formula, space group, method, remark, result
4H-CSi, -, DFT (LDA), -, conventional cell volume (Z = 4) 81.60 Å³; volume per atom 10.20 Å³
AsBiCl3Y, P-3, r²SCAN+rVV10, -, unit cell volume (36 atoms) 1127 Å³
CoAl2O4 (cobalt aluminum oxide), Fd-3m, DFT (r2SCAN), not the ground state, unit cell volume 529.3 Å³; number of formula units Z 8; volume per atom 9.451 Å³
TaNiPd intermetallic, Pmmn, DFT (r2SCAN), -, unit cell volume 173.1 Å³; number of formula units Z 4
Ba2NiIrSi2 (barium nickel iridium silicide), P-4m2, r²SCAN+rVV10, -, unit cell volume 160.1 Å³; number of atoms in the cell 6; volume per atom 26.69 Å³
KNbO3 (potassium niobium oxide), Pm-3m, DFT (LDA), -, volume of the conventional unit cell (5 atoms) 61.04 Å³
Zr2TiVC4 (zirconium titanium vanadium carbide), R3m, DFT (r2SCAN), -, "volume of the unit cell (hexagonal axes, Z = 3) 270.3 Å³"
MgSbTe2I, C2/m, PET-OMAD-S (machine-learned potential), -, cell volume V (20 atoms) 634.9 Å³
AgAlS2, R-3m, WC, -, "unit cell volume (hexagonal axes, Z = 3) 234.8 Å³"
BaAuGa3 intermetallic, I4mm, hybrid DFT (HSE06), -, volume of the conventional unit cell (10 atoms) 228.1 Å³
Nb2SSiTe, P3m1, r²SCAN+D3(BJ), -, volume of the unit cell (5 atoms) 103.7 Å³
TaAg intermetallic, Pm-3m, PET-OMat-S (machine-learned potential), -, volume of the unit cell (2 atoms) 35.70 Å³; volume per atom 17.85 Å³
Sc4As3 (scandium arsenide), I-43d, DFT (r2SCAN), -, cell volume (Z = 4) 547.4 Å³; volume per atom 19.55 Å³
S2TaTe2W, P3m1, rVV10, -, unit cell volume 139.5 Å³; number of formula units Z 1; volume per atom 23.25 Å³
CrTi2NbN4 (chromium titanium niobium nitride), I-4m2, DFT (r2SCAN), -, unit cell volume 156.5 Å³; number of formula units Z 2; volume per atom 9.783 Å³
FeNbO2Se2, Cmmm, DFT (PBEsol), not the ground state, cell volume V 186.7 Å³; number of formula units Z 2; volume per atom 15.56 Å³